Simulation summary

Task: estimate the strained cells' levels (r²SCAN, without spin-orbit coupling) result for ordered KNaSnSbI₀.₅Br₀.₅ in R3m (temperature: 600, bands: hse06, carriers: electrons, doping: 19).
Answer: electron DP constant 2.1 eV

Task: estimate the strained cells' levels (r²SCAN, without spin-orbit coupling) result for Ge1 Li2 Te3 in Cmc2₁.
Answer: electron DP constant 1.7 eV